{"formula": "antifluorite K2O", "sg": "Fm-3m", "experiment": "a = 6.45 Å (cF12)", "xc": "PBE0", "lattice constant a [angstrom]": 6.389}
{"formula": "Zr2GaAl3", "sg": "R-3m", "xc": "PET-MAD-S 1.6 (machine-learned potential)", "cell volume per atom [Å3/atom]": 17.2}
{"formula": "MoAgRbO₄", "sg": "P2₁/m", "xc": "r2SCAN shifted to the HSE06 gap", "long-wavelength refractive index": 1.85, "optical permittivity ε_opt": 3.43, "index of refraction n for 589 nm light": 1.90, "Δn(λ → ∞)": 0.104, "birefringence value (Δn) at λ = 589 nm": 0.122, "reciprocal dispersive power": 26}
{"formula": "Bi₂Sr₂O₂Se₃", "sg": "C2/m", "case": "Ni-on-Bi substitution", "xc": "r2SCAN with HSE06 band edges", "remark": "further charges may be stable", "no-phonon line energy for hole trapping by the defect in charge state -2 [eV]": 1.33, "relaxation energy for hole capture in charge state -2 [eV]": 0.97, "average phonon energy for hole capture in charge state -2 [meV]": 23, "lower bound on the HR factor for hole capture at charge -2": 41.6, "crossing-point barrier for nonradiative multiphonon hole capture by the center in charge state -2 [eV]": 0.03}